Simulation summary

We ran r2SCAN meta-GGA on a Zn dopant on a Fe site in Al2MnFe in P4/mmm (substitution level 1/8) (remark: doubtful) and found that its substitution energy is 0.14 eV.

When InGeF5 in Immm is calculated with r2SCAN meta-GGA, the electrons per atom (filled shells, Ge 4p) is 0.7, the band centre from the valence band top (filled shells, Ge 4p) is -4.37 eV, the electrons per atom (filled shells, F 2p) is 5.6 and the band centre from the valence band top (filled shells, F 2p) is -3.55 eV.

We ran r²SCAN+U on K2TlCeCl6 in P21/c and found that its mean Bader basin volume (K) is 22.6 Å³, its mean Bader basin volume (Tl) is 32.8 Å³, its mean Bader basin volume (Ce) is 20.0 Å³ and its mean Bader basin volume (Cl) is 37.3 Å³.

When Ni3Mn3AsP2 in P-62m is calculated with r2SCAN meta-GGA, the elastic constant (C11) is 233 GPa, the elastic constant (C12) is 84.6 GPa, the elastic constant (C13) is 85.3 GPa, the elastic constant (C33) is 199 GPa and the elastic constant (C44) is 57.7 GPa.